First-principles data

Formula  Symmetry  Method  Result
Ti$_{2}$Ta$_{3}$Nb$_{2}$  C2/m  r2SCAN  44 component of the elastic stiffness tensor in Voigt notation 40.0 GPa; 55 component of the elastic stiffness tensor in Voigt notation 48.6 GPa; 66 component of the elastic stiffness tensor in Voigt notation 39.9 GPa; 15 component of the elastic stiffness tensor in Voigt notation 9.2 GPa; 25 component of the elastic stiffness tensor in Voigt notation -1.9 GPa; 35 component of the elastic stiffness tensor in Voigt notation -2.1 GPa
Y$_{2}$MgNi$_{2}$  Cmmm  r2SCAN  44 component of the elastic stiffness tensor in Voigt notation 31.9 GPa; 55 component of the elastic stiffness tensor in Voigt notation 40.7 GPa; 66 component of the elastic stiffness tensor in Voigt notation 37.8 GPa
Ti3Bi  P21/m  r2SCAN  44 component of the elastic stiffness tensor in Voigt notation 28.4 GPa; 55 component of the elastic stiffness tensor in Voigt notation 39.8 GPa; 66 component of the elastic stiffness tensor in Voigt notation 65.5 GPa; 15 component of the elastic stiffness tensor in Voigt notation 22.5 GPa; 25 component of the elastic stiffness tensor in Voigt notation -18.0 GPa; 35 component of the elastic stiffness tensor in Voigt notation -6.3 GPa
Sr$_{6}$In$_{2}$O  Fm-3m  r2SCAN  11 component of the elastic stiffness tensor in Voigt notation 30.5 GPa; 12 component of the elastic stiffness tensor in Voigt notation 26.7 GPa; 44 component of the elastic stiffness tensor in Voigt notation 25.1 GPa
NaMoP$_{2}$O$_{7}$  P2$_{1}$/c  r²SCAN+U  11 component of the elastic stiffness tensor in Voigt notation 132 GPa; 12 component of the elastic stiffness tensor in Voigt notation 42.1 GPa; 13 component of the elastic stiffness tensor in Voigt notation 51.3 GPa; 22 component of the elastic stiffness tensor in Voigt notation 86.0 GPa; 23 component of the elastic stiffness tensor in Voigt notation 54.2 GPa; 33 component of the elastic stiffness tensor in Voigt notation 118 GPa
YFe$_{3}$Al$_{9}$  C2/m  r2SCAN  11 component of the elastic stiffness tensor in Voigt notation 242 GPa; 12 component of the elastic stiffness tensor in Voigt notation 44.2 GPa; 13 component of the elastic stiffness tensor in Voigt notation 46.7 GPa; 22 component of the elastic stiffness tensor in Voigt notation 219 GPa; 23 component of the elastic stiffness tensor in Voigt notation 66.6 GPa; 33 component of the elastic stiffness tensor in Voigt notation 228 GPa
CaMgSn  P2$_{1}$/m  r2SCAN  11 component of the elastic stiffness tensor in Voigt notation 90.9 GPa; 12 component of the elastic stiffness tensor in Voigt notation 21.3 GPa; 13 component of the elastic stiffness tensor in Voigt notation 18.2 GPa; 22 component of the elastic stiffness tensor in Voigt notation 96.0 GPa; 23 component of the elastic stiffness tensor in Voigt notation 23.4 GPa; 33 component of the elastic stiffness tensor in Voigt notation 86.1 GPa
MgCoF$_{6}$  R-3  r²SCAN+U  15 component of the elastic stiffness tensor in Voigt notation -8.3 GPa